Crystal  Symmetry  Method  Result
Hf<sub>2</sub>SnTiO<sub>8</sub>  #121  r2SCAN  cell volume V (24 atoms) 260.3 Å³; volume per atom 10.84 Å³
ordered Hg<sub>0.8</sub>Mg<sub>0.2</sub>S  #160  PET-MAD-S 1.6 (machine-learned potential)  volume of the unit cell (hexagonal axes, 30 atoms) 763.3 Å³; volume per atom 25.44 Å³
VGe2  P6222  PBEsol  unit cell volume 128.6 Å³; number of formula units Z 3
rutile germanium(IV) oxide  -  vdW-DF3-opt1  cell volume V (6 atoms) 57.01 Å³
Sr<sub>5</sub>Ca<sub>3</sub>N<sub>4</sub>Se  #8  r2SCAN  volume of the conventional unit cell (26 atoms) 666.3 Å³
Ca2GaGeAs  P21/m  PET-OMAD-S (machine-learned potential)  unit cell volume 251.5 Å³; number of atoms in the cell 10
ordered ScSn<sub>0.5</sub>Ge<sub>0.5</sub>  #11  r2SCAN  unit cell volume (8 atoms) 171.2 Å³
lithium bichromate (Li<sub>2</sub>Cr<sub>2</sub>O<sub>7</sub>)  #15  r2SCAN+rVV10  conventional cell volume 553.5 Å³; number of atoms in the cell 44
zinc orthosilicate (Zn<sub>2</sub>SiO<sub>4</sub>)  #148  rVV10  conventional cell volume (hexagonal axes, Z = 18) 1628 Å³
carbon (C)  #166  rev-vdW-DF2  volume of the unit cell (hexagonal axes) 107.7 Å³; number of atoms in the cell 12; volume per atom 8.973 Å³
Si5Ge4Sn  Imm2  PBEsol  volume of the unit cell 446.7 Å³; number of formula units Z 2
Zn<sub>2</sub>Ge<sub>3</sub>O<sub>8</sub>  #212  r2SCAN  conventional cell volume (52 atoms) 554.8 Å³
Na<sub>2</sub>MnS<sub>3</sub>  #12  r2SCAN  cell volume 451.7 Å³; number of atoms in the cell 24; volume per atom 18.82 Å³
LaPdSi3  I4mm  r2SCAN  cell volume (10 atoms) 183.9 Å³; volume per atom 18.39 Å³
V<sub>3</sub>Ru<sub>2</sub>Rh  #123  r2SCAN  cell volume V 81.66 Å³; number of formula units Z 1; volume per atom 13.61 Å³
Zr<sub>4</sub>CN  #109  PBEsol  cell volume 388.5 Å³; number of atoms in the cell 24
Ni<sub>7</sub>Si  #225  PBEsol  unit-cell volume (Z = 4) 333.2 Å³; volume per atom 10.41 Å³
LuCuW<sub>2</sub>O<sub>8</sub>  #13  r2SCAN+rVV10  unit cell volume 282.0 Å³; number of atoms in the cell 24
BAlN<sub>2</sub>  #156  rSCAN  cell volume V (4 atoms) 32.71 Å³; volume per atom 8.177 Å³
gamma-CsPbI3  Pnma  r2SCAN  cell volume V 932.0 Å³; number of atoms in the cell 20
Ba<sub>2</sub>LaN<sub>2</sub>  #166  r2SCAN+rVV10  unit cell volume (hexagonal axes) 407.7 Å³; number of atoms in the cell 15; volume per atom 27.18 Å³
Re<sub>3</sub>Cr<sub>3</sub>Pt<sub>2</sub>  #38  PET-OMat-S (machine-learned potential)  volume of the unit cell (16 atoms) 225.3 Å³; volume per atom 14.08 Å³
Cs<sub>3</sub>Cm<sub>2</sub>Br<sub>9</sub>  #164  r2SCAN+rVV10  unit cell volume (14 atoms) 527.0 Å³
K<sub>2</sub>MnS<sub>2</sub>  #72  PBEsol  unit cell volume (Z = 4) 524.4 Å³